HSE06 predicts that a ZnSnAs₂(100) (I4̄2d)/CdSnAs₂(100) (I4̄2d) stack, lattice match 2 (remark: not checked against measurements) has a conduction band offset (ZnSnAs₂ relative to CdSnAs₂) of 0.46 eV.
r2SCAN+rVV10 gives Be₃Te₄Zn in P4̄3m a ρ of 5.26 g/cm^3, an energy relative to competing phases of 17 meV/atom and a cohesive energy (E_coh) of 3.38 eV atom⁻¹.
GGA-PBEsol gives AgBiF₂S in Cmcm a directionally averaged hole effective mass (harmonic mean) of 1.458 m0.
r²SCAN predicts that BaRhGe2 in Cmcm has a mean Bader basin volume V_Bader of Ba of 25.3 Å³, a mean Bader basin volume V_Bader of Rh of 21.7 Å³ and a mean Bader basin volume V_Bader of Ge of 22.2 Å³.
r2SCAN+D3(BJ) predicts that a sheet of As₂F₁₂Zn in P1̄ (2-layer) has a cleavage energy of 0.20 J m-2.
r²SCAN predicts that GaIn₂Rh₃ in Cmmm has a heat of formation of -0.56 eV atom⁻¹.
r2SCAN+rVV10 gives BiEuNa₃Sb₂Sr₂ in Amm2 an energy above the convex hull of 2 meV/atom, a cohesive energy (E_coh) of 2.95 eV atom⁻¹, a ρ of 4.98 g/cm^3 and a ΔHf (incl. SOC) of -0.967 eV atom⁻¹.
r²SCAN predicts that Mn₂RuV₃(100) surface in P4/mmm (half a layer of V termination above Mn₂Ru) has a site-projected magnetic moment of the outermost V atoms of 2.24 μ_B and a site-projected magnetic moment of the outermost Ru atoms of 0.78 μ_B.
r2SCAN+U predicts that F₆NaNiTl in P3̄1c has a magnitude of the spin contribution to the nickel magnetic moment in the presence of SOC of 1.75 μ_B and a net spin magnetic moment including spin–orbit interaction of 2.00 μB per formula unit.
r²SCAN gives La₂PdPt in P2₁/m an incompressibility of 79 GPa.
r2SCAN+U+rVV10 predicts that K2MnI2Br4 in C2/m has a per-atom electron population of the occupied Br(4p) states of 5.5 and a band center ε_4p − EF of occupied Br states of -1.98 eV.
r²SCAN predicts that AgGa₂La in Cmcm has a heat of formation of -0.54 eV atom⁻¹.
r²SCAN gives CrGa₂Nb₆ in P6̄2m a Nb 4d partial density of states at the Fermi level per eV per Nb atom of 0.86, a Cr 3d partial density of states at the Fermi level per eV per Cr atom of 1.26, a Ga 4s partial density of states at the Fermi level per eV per Ga atom of 0.016 and a Ga 4p partial density of states at the Fermi level per eV per Ga atom of 0.21.
r²SCAN predicts that EuF₈Na₂Sr in I4̄m2 has a m(Eu) of 5.55 μ_B.
r2SCAN with HSE06 band edges predicts that the V_{B} defect in cubic boron phosphide (remark: further charges may be stable) has an unpaired electron number in the q = +1 state of 0.00, an unpaired electron number in the q = 0 state of 1, an unpaired electron number in the q = -1 state of 2 and an unpaired electron number in the q = -2 state of 1.
r2SCAN+U gives ZnFeP2O7 in P-1 an effective mass of conduction electrons along a direction inclined 13° to the reciprocal lattice vector a* of 0.73 m0, an effective mass of electrons at an angle of 4° to the crystallographic c axis of 0.79 m0 and a me* at 17° from b of 0.96 m0.
SCAN+rVV10 predicts that VRu2Si in P4/mmm has a heat of formation of -0.64 eV atom⁻¹.
r²SCAN gives MnSTe in F4̄3m a C11 of 55.8 GPa, a C12 of 25.1 GPa and a C44 of 20.1 GPa.
r²SCAN predicts that Ag₆Au₈Pt in R3̄ has a N(EF) of 0.27 per eV per atom.
r2SCAN + SOC predicts that Mn3Pt4Cu in Pmmm has an orbital moment μL of Cu for spins parallel to the a axis of 0.003 μ_B and a m_orb(Cu) for M ∥ c of 0.007 μ_B.
r²SCAN gives CuTi2O5 in C2/c (at 600 K) a cubic-to-harmonic force ratio in percent at classical thermal displacements of 22, a percentage share of four-phonon interactions in the scattering of heat-conducting phonons of 15 and a coherence contribution to lattice thermal conductivity in percent of 35.
r²SCAN gives AuPtSc₂ in P4/mmm a Sc 3d partial density of states at the Fermi level per eV per Sc atom of 0.66, a Pt 5d partial density of states at the Fermi level per eV per Pt atom of 0.24 and an Au 5d partial density of states at the Fermi level per eV per Au atom of 0.10.
TM gives the V_{Hf}× defect (site 1 of 2) in AsHf in R3m (28-atom host supercell, Hf-rich regime) (remark: doubtful: it includes the strain energy of another functional's geometry) a formation enthalpy of 2.77 eV.
r²SCAN gives Rh₆Sc₅Zr in Cmmm an unscreened Drude ħω_p of 4.54 eV, a minimum unscreened plasma energy over polarizations of 4.30 eV, a lowest plasmon energy of 11.18 eV, a −ε′/ε″ (633 nm) of 0.38, a solar absorptivity of the opaque material of 44 % and a visible transmittance T_vis at a film thickness of 10 nm of 44 %.
r²SCAN gives thiospinel CuFeRh₄S₈ an energy above the convex hull of 0.0 meV/atom, a cohesive energy (E_coh) of 4.47 eV atom⁻¹ and a ρ of 5.47 g/cm^3.
r²SCAN gives Y2Ni5Ge3 in Cmc21 a per-atom electron population of the occupied Y(4d) states of 2.2, a band center ε_4d − EF of occupied Y states of -2.61 eV, a per-atom electron population of the occupied Ni(3d) states of 8.9, a band center ε_3d − EF of occupied Ni states of -2.05 eV, a per-atom electron population of the occupied Ge(4s) states of 1.4 and a band center ε_4s − EF of occupied Ge states of -9.46 eV.
PBE0 gives the C_{O}–F_{O} center in bixbyite indium(III) oxide in Ia3̄ (remark: the host may rearrange around C_O–F_O(+5); C_O–F_O(+5) may not be converged; the host may rearrange around C_O(+4)) a binding energy Eb (> 0 is attractive) for (C_{O}–F_{O})••••• formed from C_{O}•••• + F_{O}• of -1.15 eV.
r²SCAN gives As₂NiRhSr in P4/nmm a modulus of the nickel nuclear quadrupole coupling e²Qq/h of 4.52 MHz, a highest nuclear quadrupole resonance frequency of nickel of 2.26 MHz, a principal component of the electric field gradient at the rhodium site of -2.15 ×10²¹ V/m² and a Rh-site field-gradient asymmetry parameter of 0.00.
r²SCAN predicts that orthorhombic tridymite (silicon dioxide) in C222₁ (at a pressure of 3 GPa) has a lowest zone-center optical phonon frequency (negative if imaginary) of 57.59 cm⁻¹.
r2SCAN+rVV10 predicts that C6H6CrN4S2 in P212121 has a mean atoms-in-molecules (AIM) charge on Cr of 1.55 e, a mean atoms-in-molecules (AIM) charge on C of 0.52 e, a mean atoms-in-molecules (AIM) charge on N of -1.43 e, a mean atoms-in-molecules (AIM) charge on H of 0.12 e and a mean atoms-in-molecules (AIM) charge on S of 0.19 e.
r2SCAN with HSE06 band edges predicts that the Si_{N} defect in N₅Si₃Y in P2₁2₁2₁ (4a position (0.18, 0.7, 0.7), optimal growth conditions for forming this defect) (remark: further charges may be stable) has an E_form (EF at midgap) of 4.12 eV.
r2SCAN+U predicts that Cr₂O₈RhW in Cmmm has a calculated bandgap energy of 0.53 eV.